First-principles data

When ScRhIn (space group P-62m, #189) is calculated with r²SCAN, the absolute value of the nuclear quadrupole coupling constant of indium is 189 MHz and the highest zero-field quadrupole resonance frequency of the In nuclei is 31.2 MHz. When LuPdGa2 (space group Cmcm) is calculated with r²SCAN, the absolute value of the nuclear quadrupole coupling constant of palladium is 61.7 MHz, the highest zero-field quadrupole resonance frequency of the Pd nuclei is 16.9 MHz, the electric field gradient (EFG) V_zz at gallium nuclei is 3.85 ×10²¹ V/m², the gallium electric field gradient (EFG) asymmetry parameter is 0.25, the absolute value of the nuclear quadrupole coupling constant of gallium is 15.9 MHz and the highest zero-field quadrupole resonance frequency of the Ga nuclei is 8.05 MHz. We ran r²SCAN on BaZnGa2 (space group R-3m, #166) and found that its absolute value of the nuclear quadrupole coupling constant of zinc is 12.5 MHz, its highest zero-field quadrupole resonance frequency of the Zn nuclei is 3.76 MHz, its electric field gradient (EFG) V_zz at gallium nuclei is -0.33 ×10²¹ V/m², its gallium electric field gradient (EFG) asymmetry parameter is 0.00, its absolute value of the nuclear quadrupole coupling constant of gallium is 1.37 MHz and its highest zero-field quadrupole resonance frequency of the Ga nuclei is 0.686 MHz. We ran r²SCAN on RbKCdH4 (space group Cmcm, #63) and found that its absolute value of the nuclear quadrupole coupling constant of potassium is 1.22 MHz, its highest zero-field quadrupole resonance frequency of the K nuclei is 0.649 MHz, its electric field gradient (EFG) V_zz at cadmium nuclei is 2.84 ×10²¹ V/m² and its cadmium electric field gradient (EFG) asymmetry parameter is 0.23. When MnV2Se4 (space group C2/m, #12) is calculated with r²SCAN, the absolute value of the nuclear quadrupole coupling constant of vanadium is 3.73 MHz and the highest zero-field quadrupole resonance frequency of the V nuclei is 0.798 MHz. We ran r²SCAN+U on Ca2CoTeO6 (space group P21/c, #14) and found that its absolute value of the nuclear quadrupole coupling constant of cobalt is 95.4 MHz, its highest zero-field quadrupole resonance frequency of the Co nuclei is 20.4 MHz, its electric field gradient (EFG) V_zz at tellurium nuclei is -1.28 ×10²¹ V/m² and its tellurium electric field gradient (EFG) asymmetry parameter is 0.53. When CsScP2S7 (space group C2, #5) is calculated with r²SCAN+rVV10, the absolute value of the nuclear quadrupole coupling constant of scandium is 5.04 MHz, the highest zero-field quadrupole resonance frequency of the Sc nuclei is 1.03 MHz, the electric field gradient (EFG) V_zz at phosphorus nuclei is 3.34 ×10²¹ V/m² and the phosphorus electric field gradient (EFG) asymmetry parameter is 0.17. When CaLaCr2O6 (space group Pmn21, #31) is calculated with r²SCAN+U, the absolute value of the nuclear quadrupole coupling constant of lanthanum is 54.8 MHz, the highest zero-field quadrupole resonance frequency of the La nuclei is 11.6 MHz, the electric field gradient (EFG) V_zz at chromium nuclei is -6.10 ×10²¹ V/m², the chromium electric field gradient (EFG) asymmetry parameter is 0.30, the absolute value of the nuclear quadrupole coupling constant of chromium is 22.1 MHz and the highest zero-field quadrupole resonance frequency of the Cr nuclei is 11.2 MHz. When Mg14ZnGa (space group Amm2, #38) is calculated with r²SCAN, the absolute value of the nuclear quadrupole coupling constant of gallium is 12.2 MHz and the highest zero-field quadrupole resonance frequency of the Ga nuclei is 6.17 MHz. When NiCoSb2S2 (space group P21, #4) is calculated with r²SCAN, the absolute value of the nuclear quadrupole coupling constant of cobalt is 14.1 MHz and the highest zero-field quadrupole resonance frequency of the Co nuclei is 2.94 MHz. We ran r²SCAN on Zr3Mn2Al (space group P4/mmm, #123) and found that its absolute value of the nuclear quadrupole coupling constant of aluminum is 7.42 MHz and its highest zero-field quadrupole resonance frequency of the Al nuclei is 2.23 MHz. When Sr2MgGa3Sn4 (space group P-4m2, #115) is calculated with r²SCAN, the absolute value of the nuclear quadrupole coupling constant of magnesium is 1.87 MHz and the highest zero-field quadrupole resonance frequency of the Mg nuclei is 0.560 MHz. We ran r²SCAN+rVV10 on C28H36N2O4S2 (space group P-1) and found that its absolute value of the nuclear quadrupole coupling constant of sulfur is 29.5 MHz and its highest zero-field quadrupole resonance frequency of the S nuclei is 15.1 MHz. We ran r²SCAN on Y4SbS2 (space group Cmcm, #63) and found that its absolute value of the nuclear quadrupole coupling constant of sulfur is 2.69 MHz and its highest zero-field quadrupole resonance frequency of the S nuclei is 1.50 MHz. When La2Ag2GeSi (space group P-6m2, #187) is calculated with r²SCAN, the absolute value of the nuclear quadrupole coupling constant of germanium is 17.8 MHz, the highest zero-field quadrupole resonance frequency of the Ge nuclei is 2.96 MHz, the electric field gradient (EFG) V_zz at silicon nuclei is -1.68 ×10²¹ V/m² and the silicon electric field gradient (EFG) asymmetry parameter is 0.00. We ran r²SCAN+rVV10 on La4InBiN (space group Cmcm, #63) and found that its absolute value of the nuclear quadrupole coupling constant of bismuth is 116 MHz, its highest zero-field quadrupole resonance frequency of the Bi nuclei is 18.8 MHz, its electric field gradient (EFG) V_zz at nitrogen nuclei is 2.36 ×10²¹ V/m², its nitrogen electric field gradient (EFG) asymmetry parameter is 0.08, its absolute value of the nuclear quadrupole coupling constant of nitrogen is 1.16 MHz and its highest zero-field quadrupole resonance frequency of the N nuclei is 0.895 MHz. We ran r²SCAN on ZrTiC2 (space group R-3m, #166) and found that its absolute value of the nuclear quadrupole coupling constant of titanium is 2.18 MHz, its highest zero-field quadrupole resonance frequency of the Ti nuclei is 0.468 MHz, its electric field gradient (EFG) V_zz at carbon nuclei is 0.09 ×10²¹ V/m² and its carbon electric field gradient (EFG) asymmetry parameter is 0.00. When Hf3Zr2Ga3 (space group P63/mcm) is calculated with r²SCAN, the absolute value of the nuclear quadrupole coupling constant of zirconium is 4.58 MHz, the highest zero-field quadrupole resonance frequency of the Zr nuclei is 1.37 MHz, the electric field gradient (EFG) V_zz at gallium nuclei is 5.61 ×10²¹ V/m², the gallium electric field gradient (EFG) asymmetry parameter is 0.24, the absolute value of the nuclear quadrupole coupling constant of gallium is 23.2 MHz and the highest zero-field quadrupole resonance frequency of the Ga nuclei is 11.7 MHz. When PdCuAl3 (space group P3m1, #156) is calculated with r²SCAN, the absolute value of the nuclear quadrupole coupling constant of copper is 2.22 MHz and the highest zero-field quadrupole resonance frequency of the Cu nuclei is 1.11 MHz. When Rb2NbSBr5 (space group I4mm) is calculated with r²SCAN+rVV10, the absolute value of the nuclear quadrupole coupling constant of niobium is 79.2 MHz, the highest zero-field quadrupole resonance frequency of the Nb nuclei is 13.2 MHz, the electric field gradient (EFG) V_zz at sulfur nuclei is -7.49 ×10²¹ V/m², the sulfur electric field gradient (EFG) asymmetry parameter is 0.00, the absolute value of the nuclear quadrupole coupling constant of sulfur is 12.6 MHz and the highest zero-field quadrupole resonance frequency of the S nuclei is 6.28 MHz. We ran r²SCAN+U on Sr3Ta2VO9 (space group P-3m1, #164) and found that its absolute value of the nuclear quadrupole coupling constant of vanadium is 0.159 MHz and its highest zero-field quadrupole resonance frequency of the V nuclei is 0.033 MHz. When LaMnFeSi2 (space group I-4m2) is calculated with r²SCAN, the absolute value of the nuclear quadrupole coupling constant of manganese is 6.32 MHz, the highest zero-field quadrupole resonance frequency of the Mn nuclei is 1.74 MHz, the electric field gradient (EFG) V_zz at iron nuclei is -2.00 ×10²¹ V/m², the iron electric field gradient (EFG) asymmetry parameter is 0.95, the electric field gradient (EFG) V_zz at silicon nuclei is 3.15 ×10²¹ V/m² and the silicon electric field gradient (EFG) asymmetry parameter is 0.31. We ran r²SCAN on La2YGaN (space group P4/mmm, #123) and found that its absolute value of the nuclear quadrupole coupling constant of nitrogen is 0.457 MHz and its highest zero-field quadrupole resonance frequency of the N nuclei is 0.342 MHz. When SrLuAuSe3 (space group P21/m, #11) is calculated with r²SCAN+rVV10, the absolute value of the nuclear quadrupole coupling constant of lutetium is 415 MHz and the highest zero-field quadrupole resonance frequency of the Lu nuclei is 80.9 MHz. When ZrTiSnC (space group P63mc, #186) is calculated with r²SCAN, the absolute value of the nuclear quadrupole coupling constant of titanium is 9.69 MHz, the highest zero-field quadrupole resonance frequency of the Ti nuclei is 2.08 MHz, the electric field gradient (EFG) V_zz at tin nuclei is -30.4 ×10²¹ V/m², the tin electric field gradient (EFG) asymmetry parameter is 0.00, the electric field gradient (EFG) V_zz at carbon nuclei is 0.18 ×10²¹ V/m² and the carbon electric field gradient (EFG) asymmetry parameter is 0.00. When Na2CaOsCl8 (space group P2/m, #10) is calculated with r²SCAN+rVV10, the absolute value of the nuclear quadrupole coupling constant of calcium is 4.59 MHz and the highest zero-field quadrupole resonance frequency of the Ca nuclei is 0.927 MHz. When SrMnRhGe2 (space group I-4m2, #119) is calculated with r²SCAN, the absolute value of the nuclear quadrupole coupling constant of germanium is 43.0 MHz and the highest zero-field quadrupole resonance frequency of the Ge nuclei is 6.97 MHz. When NiGa(BO3)2 (space group P-1, #2) is calculated with r²SCAN+U, the absolute value of the nuclear quadrupole coupling constant of gallium is 26.2 MHz, the highest zero-field quadrupole resonance frequency of the Ga nuclei is 13.2 MHz, the electric field gradient (EFG) V_zz at boron nuclei is 2.80 ×10²¹ V/m², the boron electric field gradient (EFG) asymmetry parameter is 0.13, the absolute value of the nuclear quadrupole coupling constant of boron is 2.74 MHz and the highest zero-field quadrupole resonance frequency of the B nuclei is 1.38 MHz. When Hf2AlB6 (space group P6/mmm, #191) is calculated with r²SCAN, the absolute value of the nuclear quadrupole coupling constant of aluminum is 3.50 MHz, the highest zero-field quadrupole resonance frequency of the Al nuclei is 1.05 MHz, the electric field gradient (EFG) V_zz at boron nuclei is -0.49 ×10²¹ V/m², the boron electric field gradient (EFG) asymmetry parameter is 0.93, the absolute value of the nuclear quadrupole coupling constant of boron is 0.477 MHz and the highest zero-field quadrupole resonance frequency of the B nuclei is 0.270 MHz. When ScMnCoC2 (space group I-4m2, #119) is calculated with r²SCAN, the absolute value of the nuclear quadrupole coupling constant of manganese is 39.1 MHz, the highest zero-field quadrupole resonance frequency of the Mn nuclei is 11.7 MHz, the electric field gradient (EFG) V_zz at cobalt nuclei is 3.90 ×10²¹ V/m², the cobalt electric field gradient (EFG) asymmetry parameter is 0.00, the absolute value of the nuclear quadrupole coupling constant of cobalt is 39.6 MHz and the highest zero-field quadrupole resonance frequency of the Co nuclei is 8.48 MHz. When VMnFe4Si2 (space group R-3m, #166) is calculated with r²SCAN, the absolute value of the nuclear quadrupole coupling constant of manganese is 5.83 MHz, the highest zero-field quadrupole resonance frequency of the Mn nuclei is 1.75 MHz, the electric field gradient (EFG) V_zz at silicon nuclei is 0.38 ×10²¹ V/m² and the silicon electric field gradient (EFG) asymmetry parameter is 0.00. We ran r²SCAN on Ta2NbV (space group P4/mmm, #123) and found that its absolute value of the nuclear quadrupole coupling constant of niobium is 15.1 MHz, its highest zero-field quadrupole resonance frequency of the Nb nuclei is 2.52 MHz, its electric field gradient (EFG) V_zz at vanadium nuclei is -0.51 ×10²¹ V/m², its vanadium electric field gradient (EFG) asymmetry parameter is 0.00, its absolute value of the nuclear quadrupole coupling constant of vanadium is 0.644 MHz and its highest zero-field quadrupole resonance frequency of the V nuclei is 0.138 MHz.